First-principles data

crystal; symmetry; case; theory; result; measured
Aurivillius-phase strontium bismuth niobate; Cmc2_1; -; DFT (r2SCAN); theoretical direct band gap with SOC 2.84 eV; band gap = 3.43 eV (orthorhombic)
PdTa2S6; C2/m; -; PBEsol + spin-orbit coupling; room-temperature resistivity 81.0 μΩ cm; -
tungsten(110) (Im-3m) with a Nb5B6(010) (Cmmm) overlayer; -; -; r2SCAN+rVV10; "ideal work of separation 4.99 J/m^2; shortest nearest-neighbor distance across the interface 2.64 Å; work function difference (Nb5B6 minus W) -1.05 eV"; -
KRbTe; F-43m; -; r2SCAN+rVV10; energy offset between the first and second valence bands 0.00 eV; -
SnF4; I41/a; at 300 K; DFT (r2SCAN); "phonon frequency below which 50% of the heat is carried for a grain size of 100 nm 61 1/cm; phonon frequency below which 90% of the heat is carried for a grain size of 100 nm 206 1/cm"; -
lead diselenide (PbSe2); Pa-3; (110) surface plane, outermost layer PbSe2 (out of Pb2Se2), subsurface Se, from the bulk band edges; hybrid DFT (HSE06); surface EA 3.42 eV; -
SnRh2Zr2; P4/mbm; -; DFT (r2SCAN); mean atomic volume 18.6 Å3/atom; -
Sc3Br7Cl; Cm; -; hybrid DFT (HSE06); theoretical bandgap 0.00 eV; -
MgPd2In3; Cmcm; -; DFT (r2SCAN); "electric field gradient Vzz at Mg -1.65 ×10²¹ V/m²; ηQ(Mg) 0.78; magnitude of e²qQ/h at the Mg site 7.92 MHz; Mg NQR frequency ν_NQR (highest line) 2.17 MHz; electric field gradient Vzz at Pd 1.43 ×10²¹ V/m²; ηQ(Pd) 0.69"; -
AuCu4Mg; F-43m; -; DFT (r2SCAN); "3d-projected local density of states at the Fermi level per eV per copper atom 0.10; 5d-projected local density of states at the Fermi level per eV per gold atom 0.070"; -
Al3AgAs2Se2; P-4m2; -; the study of doping limits (r2SCAN, against HSE06's band edges); "depth of the n-type pinning level below the bottom of the conduction band 0.98 eV; p-type Fermi level limit above Ev 0.34 eV; max(n-type doping limit below CBM, p-type doping limit above VBM) 0.98 eV"; -
Rb2Sc2In2O7; P-31m; -; r2SCAN shifted to the HSE06 gap; "ordinary-ray index of refraction at a wavelength of 589 nm 1.96; refractive index n in the crystallographic c direction at λ = 589 nm 1.90"; -